formula, symmetry, method, result
IrFeCuS4, #74, r2SCAN, spectral width of the hyperbolic region 0.00 eV; chroma 3; CIE L* 66; a* (redness/greenness) -2; b* value -2; α_sol (flat surface) 61 %
NaCl-type YTe, -, r2SCAN, spectral width of the hyperbolic region 0.00 eV; chroma 44; CIE L* 61; a* (redness/greenness) 17; b* value 41; smallest principal plasma frequency ħω_p 5.86 eV